First-principles data

Within r²SCAN+rVV10, cubic Cd8Te7Se (#216) is found to have a magnetic moment per formula unit of 0.00 μB. orthorhombic MnVBO4 (#62) was studied in r²SCAN+U (remark: the magnetic order is undecided), where its magnetic moment per formula unit equals 0.00 μB. KCu2TaS4 (Ama2) was studied in DFT-PBE, where its magnetic moment per formula unit equals 0.00 μB. Within DFT (LDA), tetragonal FeRhPt (#129) (remark: another spin order may be lower) is found to have a magnetic moment per formula unit of 2.78 μB. orthorhombic FeGa (#63) was studied in DFT-PBEsol (remark: not the ground state), where its magnetic moment per formula unit equals 1.82 μB. Within r²SCAN+U, monoclinic Cu3Ni2RhO6 (#12) is found to have a magnetic moment per formula unit of 2.00 μB. trigonal Sr2SnI6 (#164) was studied in r²SCAN+rVV10, where its magnetic moment per formula unit equals 0.00 μB. Within DFT-r2SCAN, monoclinic Ag2Hg2SiSe3S2 (#5) is found to have a magnetic moment per formula unit of 0.00 μB. monoclinic ScZrCu (#12) was studied in DFT-r2SCAN, where its magnetic moment per formula unit equals 0.5 μB. Within DFT-r2SCAN, trigonal K2BaO2 (#164) is found to have a magnetic moment per formula unit of 0.00 μB. Ag2Ga2TeS3 (C2) was studied in r²SCAN+rVV10, where its magnetic moment per formula unit equals 0.00 μB. trigonal Na2LuO2 (#164) was studied in r²SCAN+rVV10, where its magnetic moment per formula unit equals 0.00 μB. Within r²SCAN+rVV10, monoclinic Nb2S4IBr3 (#8) is found to have a magnetic moment per formula unit of 0.00 μB. Ag2Fe2Rh8AlGa3 (I4/mmm) was studied in DFT-PBEsol (remark: another spin order may be lower), where its magnetic moment per formula unit equals 8.96 μB. Within r²SCANh, monoclinic Mg8Ga16Si8SbAs31 (#8) is found to have a magnetic moment per formula unit of 0.00 μB. Within HSE03, monoclinic TiVO4 (#8) is found to have a magnetic moment per formula unit of 1.00 μB. Within r²SCAN+rVV10, triclinic C12H32Cl2CuN4O8 (#2) is found to have a magnetic moment per formula unit of 1.00 μB. tetragonal PtCrSbO6 (#102) was studied in r²SCAN+U, where its magnetic moment per formula unit equals 0.00 μB. orthorhombic ZnSiAsP (#24) was studied in DFT-r2SCAN, where its magnetic moment per formula unit equals 0.00 μB. CuZnNiO3 (Cmcm) was studied in r²SCAN+U, where its magnetic moment per formula unit equals 0.00 μB. rhombohedral TlPu3Br8 (#166) was studied in r²SCAN+U, where its magnetic moment per formula unit equals 17.00 μB. monoclinic Ag3ScGeO5 (#12) was studied in DFT-r2SCAN, where its magnetic moment per formula unit equals 0.00 μB. Within r²SCAN+rVV10, C9H12CuN4O4 (P-1) is found to have a magnetic moment per formula unit of 0.00 μB. Within DFT-PBEsol, triclinic FeCo2Pd2 (#2) (remark: another spin order may be lower) is found to have a magnetic moment per formula unit of 6.83 μB. monoclinic BeHfN2 (#8) was studied in DFT-r2SCAN, where its magnetic moment per formula unit equals 0.00 μB. cubic Pu4SeS3 (#221) was studied in DFT (LDA) (remark: another spin order may be lower), where its magnetic moment per formula unit equals 21.53 μB. tetragonal SrZnO2 (#123) was studied in DFT-HSE06, where its magnetic moment per formula unit equals 0.00 μB. Within DFT-r2SCAN, orthorhombic Fe12SiB5 (#71) is found to have a magnetic moment per formula unit of 27.19 μB. cubic Co8N (#225) was studied in DFT-r2SCAN, where its magnetic moment per formula unit equals 13.44 μB. Within DFT-PBEsol, cubic Co6BSnPb (#216) (remark: another spin order may be lower) is found to have a magnetic moment per formula unit of 2.57 μB. Within r²SCAN+rVV10, orthorhombic CsBaGaBi2 (#46) is found to have a magnetic moment per formula unit of 0.00 μB. hexagonal MnN (#194) was studied in DFT-r2SCAN, where its magnetic moment per formula unit equals 0.00 μB.